Computed values

Q: What does r2SCAN+rVV10 give for Nb2S5 (Cm)?
A: The cell volume (112 atoms) is 2381 Å³.

Q: What does DFT-PBEsol give for CdZnS2 (R3m)?
A: The cell volume (hexagonal axes, 12 atoms) is 261.8 Å³.

Task: estimate the DFT-HSE06 result for Sc₂Si₃ (Imm2).
Answer: cell volume (Z = 2) 180.2 Å³

Task: estimate the PET-OMat-S (machine-learned potential) result for Tl₃SbS₃ (R3m).
Answer: cell volume (hexagonal axes, 21 atoms) 635.8 Å³

Q: What does r2SCAN+rVV10 give for Cs₂YGaBr₆ (P2₁/c)?
A: The cell volume (20 atoms) is 742.6 Å³.

Task: estimate the DFT-r2SCAN result for BaCr₆S₈ (R3̄).
Answer: cell volume (hexagonal axes) 880.2 Å³, number of atoms in the cell 45 and volume per atom 19.56 Å³

Q: What does MACE-MPA-0 (machine-learned potential) give for LuCuO₃ (Pbcm)?
A: The cell volume is 237.5 Å³ and the number of atoms in the cell is 20.

Task: estimate the DFT (LDA) result for TaRh₄Al₅ (P4/mmm).
Answer: cell volume 135.0 Å³, number of formula units Z 1 and volume per atom 13.50 Å³

Task: estimate the DFT-r2SCAN result for Ca2Rh3Al (R-3m).
Answer: cell volume (hexagonal axes, 18 atoms) 319.3 Å³ and volume per atom 17.74 Å³

Q: What does PET-MAD-S 1.6 (machine-learned potential) give for Zr₅TaRu₈Ga₂ (P2/m)?
A: The cell volume is 258.8 Å³, the number of atoms in the cell is 16 and the volume per atom is 16.17 Å³.

Q: What does DFT-PBEsol give for HfPd₂Cu (I4/mmm)?
A: The cell volume is 119.9 Å³, the number of formula units Z is 2 and the volume per atom is 14.98 Å³.

Q: What does DFT-r2SCAN give for Ta2Si (I4/mcm)?
A: The cell volume is 192.2 Å³, the number of formula units Z is 4 and the volume per atom is 16.02 Å³.